Simulation summary

When SrNi9Zn4 in I4/mcm is calculated with r2SCAN meta-GGA, the principal EFG component Vzz at the Sr site is -2.43 ×10²¹ V/m², the strontium electric field gradient (EFG) asymmetry parameter is 0.00, the size of the Sr NMR quadrupolar coupling CQ is 17.9 MHz, the highest Sr NQR frequency is 2.98 MHz, the principal EFG component Vzz at the Zn site is -3.72 ×10²¹ V/m² and the zinc electric field gradient (EFG) asymmetry parameter is 0.27. When AlBiSe5Sr2 in Cmc2_1 is calculated with r2SCAN+rVV10, the centroid of the Sr-projected phonon DOS is 104 cm^-1, the centroid of the Bi-projected phonon DOS is 81 cm^-1, the centroid of the Al-projected phonon DOS is 303 cm^-1 and the centroid of the Se-projected phonon DOS is 129 cm^-1.